crystal & space group & case & measured & functional & average electron effective mass [m_0] \\
\hline
wurtzite AlN & P63mc & -2% biaxial strain in the (0001) plane & - & GLLB-SC & 0.33 \\
hafnium nickel germanide (HfNiGe) & No. 216 & - & - & WC & 0.61 \\
barium aluminum titanium oxide (BaAl2TiO6) & No. 155 & - & - & DFT (PBEsol) & 1.03 \\
zinc-blende gallium phosphide & No. 216 & - & electron mass = 0.25 m_e (n-type, cyclotron mass, B along [100], pulsed-field cyclotron resonance) & rSCAN & 0.31 \\